Computed values

* Fe2SeTe [P4mm, tetragonal]: DFT-LDA unit cell volume (4 atoms) 74.22 Å³
* BaSrSnS4 [Ama2]: HSE06 hybrid DFT unit cell volume 815.7 Å³, number of formula units Z 4, volume per atom 29.13 Å³
* ZrWO5 [I4mm, tetragonal]: DFT (PBE) cell volume V (Z = 2) 277.6 Å³
* Ca2PI [R-3m]: PET-MAD-S 1.6 (machine-learned potential) unit cell volume (hexagonal axes) 357.9 Å³, number of formula units Z 3